Calculated properties

According to r2SCAN, tetragonal Zr5TaSi4 in P4/mbm has a formation energy of -0.9 eV per atom.
At the r2SCAN+U level, monoclinic Sr2LaWO6 in C2/m shows a formation energy of -3.0 eV per atom.
At the HSE06 level, Ba3Pt2AuAs3 in R32 shows a formation energy of -1.1 eV per atom.
According to LDA, rhombohedral LaNiGe2 in R-3m has a formation energy of -0.7 eV per atom.
According to r2SCAN+rVV10, tetragonal ordered Cs0.5Rb0.5EuBi in P4mm has a formation energy of -0.8 eV per atom.
According to r2SCAN, TaNb2O5 in P-1 has a formation energy of -2.7 eV per atom.
At the r2SCAN+U+rVV10 level, trigonal Bi3Mn4O12(NO3) (bismuth manganese oxynitrate) in P312 shows a formation energy of -1.5 eV per atom.
At the r2SCAN level, orthorhombic YPuS3 in Pnma shows a formation energy of -2.3 eV per atom.
According to LDA, orthorhombic TiSnS4 in Imma (superlattice with 1/1 periodicity) (remark: doubtful: it includes the strain energy of another functional's geometry) has a formation energy of -0.9 eV per atom.
At the r2SCAN+D3(BJ)-ATM level, trigonal K2LiInCl6 in P-3m1 shows a formation energy of -1.9 eV per atom.
According to r2SCAN, YCu2Zn in Pnma has a formation energy of -0.3 eV per atom.
At the AM05 level, tetragonal ordered Ta0.5Nb0.5Re2Mo in P-4m2 (remark: doubtful: it includes the strain energy of another functional's geometry) shows a formation energy of 0.0 eV per atom.
Measurements on SrCl2·2H2O (C2/c) find a formation enthalpy of -1437 kJ/mol for SrCl2(H2O)2 (298.15 K). According to r2SCAN+rVV10, SrCl2·2H2O in C2/c has a formation energy of -1.7 eV per atom.
At the PBEsol level, orthorhombic Mg3HfTi2Cu6 in Cmmm shows a formation energy of -0.1 eV per atom.
At the r2SCAN+rVV10 level, monoclinic (NH4)2(H3PO4)(SO4) in Pc shows a formation energy of -1.2 eV per atom.
According to r2SCAN+rVV10, tetradymite (Bi14Te13S8) has a formation energy of -0.3 eV per atom.
At the r2SCAN level, monoclinic CsSnBiI5Br in Cc (remark: doubtful: it includes the strain energy of another functional's geometry) shows a formation energy of -1.0 eV per atom.
According to r2SCAN+rVV10, rhombohedral Sb10S3 in R-3m has a formation energy of -0.1 eV per atom.
According to r2SCAN, LaGa in Pm-3m has a formation energy of -0.6 eV per atom.
According to SOGGA, tetragonal TaVIr2 in P4/mmm (superlattice with 2/2 periodicity) has a formation energy of -0.5 eV per atom.
According to LDA, trigonal SrCa2S3 in P-3m1 has a formation energy of -2.3 eV per atom.
At the HSE06 level, orthorhombic ScZr2NbC4 in Imma (remark: doubtful: it includes the strain energy of another functional's geometry) shows a formation energy of -0.8 eV per atom.
At the r2SCAN level, ScPd3Cu2 in Cmmm shows a formation energy of -0.5 eV per atom.
According to HSE06, rhombohedral RaTiO3 in R3m has a formation energy of -3.1 eV per atom.